DFT results

Task: estimate the HSE06 hybrid DFT result for BiCdCs$_2$NaTe (#26).
Answer: calculated E$_g$^dir 1.10 eV

Q: What does HSE06 hybrid DFT give for iron aluminum tin oxide (FeAl$_2$SnO$_6$) (#1)?
A: The calculated E$_g$^dir is 2.04 eV and the calculated E$_g$^SOC is 2.04 eV.

Task: estimate the HSE06 hybrid DFT result for zinc cobalt sulfide (ZnCoS$_2$) (#115).
Answer: calculated E$_g$^dir 3.44 eV

Task: estimate the HSE06 hybrid DFT result for K3Sc2US6 (C2/m).
Answer: calculated E$_g$^dir 1.03 eV

Task: estimate the HSE06 hybrid DFT result for lithium actinium neptunium oxide (LiAcNpO$_5$) (#15).
Answer: calculated E$_g$^dir 3.90 eV

Task: estimate the HSE06 hybrid DFT result for BaBr$_2$EuH$_2$ (#99).
Answer: calculated E$_g$^dir 2.88 eV

Q: What does HSE06 hybrid DFT give for actinium vanadium oxide (AcVO$_4$) (#88)?
A: The calculated E$_g$^dir is 4.92 eV and the calculated E$_g$^SOC is 4.87 eV.

Q: What does HSE06 hybrid DFT give for C$_{10}$H$_{13}$BrO$_4$S (#2)?
A: The calculated E$_g$^dir is 4.90 eV and the calculated E$_g$^SOC is 4.90 eV.